Simulation summary

| crystal | symmetry | system | method | surface energy σ [J m⁻²] |
|---|---|---|---|---|
| (001) Ir1 K2 O4 surface | C2/m | film 17.4 angstroms in thickness | SevenNet-0 (machine-learned potential) | 0.39 |
| HfZrOs2 | Fm-3m | (110) surface | r²SCAN | 2.67 |